First-principles data

Calculations on monoclinic AuSc4Se2S in P2/m with r²SCAN yield a width of hyperbolic range of 0.00 eV and a mean interband ε2 from 800 to 2500 nm of 24. Calculations on tetragonal NbCr2 in I41/amd with AM05 yield a computed band gap of 0.00 eV. With HSE, we obtain for hydrogen in an interstitial position in monoclinic DyMoO4Cl in C2/m (remark: 4f levels left out) a transition level above valence band (+1/0) of 2.57 eV and a transition level below conduction band (+1/0) of 1.23 eV. With mBEEF, we obtain for hexagonal Sr2Ag8ZnHg in P-6m2 an energy of formation of -0.25 eV per atom. Calculations on monoclinic Ca3CuAg in P21/m with r²SCAN yield a bulk modulus of 32 GPa. Calculations on the orthorhombic Ba3SiI2(111) surface in Fddd (outermost layer Ba, subsurface I, from the bulk band edges) with r²SCAN+rVV10 yield a surface ionization energy of 2.50 eV. Calculations on ThO2(111) covered by CaIn2P2(0001) with r²SCAN+rVV10 yield a work of separation of 0.78 J/m², a shortest distance across of 3.18 Å and an interface dipole of 0.29 eV. Calculations on orthorhombic Y3Cu2In9 in Immm with r²SCAN yield an elastic constant (C44) of 31.3 GPa, an elastic constant (C55) of 42.4 GPa and an elastic constant (C66) of 27.8 GPa. Calculations on tetragonal CsCaHCl2 in P4/mmm with r²SCAN+rVV10 yield a hole mass (in the ab plane) of 2.2 m_e and a hole mass (along c) of 0.46 m_e. Calculations on C3H6N4O in P21/c with r²SCAN+rVV10 yield an energy above hull of 299 meV/atom, a cohesive energy of 4.34 eV/atom and a density of 1.55 g/cm³. With GGA-PBEsol, we obtain for tetragonal La3RuZn2 in P4/mmm a density of states within about 0.2 eV of the Fermi level of 1.091 states/eV per atom, a shear modulus (Hill average) of 14.62 GPa, a Young's modulus (Hill average) of 40.63 GPa, an elastic constant C11 of 77.39 GPa, an elastic constant C12 of 55.05 GPa and an elastic constant C13 of 52.88 GPa. With r²SCAN+rVV10, we obtain for SiC(110) [F-43m] covered by TiN(100) a shortest distance across of 1.90 Å and an interface dipole of -2.14 eV. Calculations on YAg2O4 in C2/c with r²SCAN yield a mean Bader charge (Ag) of 1.01 e, a mean Bader charge (Y) of 2.29 e and a mean Bader charge (O) of -1.08 e. With r²SCAN+rVV10, we obtain for triclinic C13H14N4O4 in P-1 a volume of 9.0 Å³ per atom. Calculations on tetragonal LaAu4Ge2 in P42/mnm with r²SCAN yield a resistivity times mean free path along worst axis of 22.6 ×10⁻¹⁶ Ω m². With HSE, we obtain for selenium-site fluorine in orthorhombic RbAgSe4 in P212121 (site 4a at 0.19 0.86 0.1) a transition level above valence band (+1/0) of 0.57 eV, a transition level below conduction band (+1/0) of 1.37 eV, a transition level above valence band (0/-1) of 0.91 eV and a transition level below conduction band (0/-1) of 1.03 eV.